{"compound": "cubic Sc4Ru7Ge6", "space_group": "Im-3m, No. 229", "method": "DFT (r2SCAN)", "ΔSC [meV]": 0.025, "London magnetic penetration depth [nm]": 100, "coherence length [nm]": 1400, "renormalized Sommerfeld coefficient γ0(1 + λep) [mJ/(K² mol of formula units)]": 29, "D(EF) including both spins [per eV per atom]": 0.54, "intraband plasma frequency Ωp [eV]": 2.2}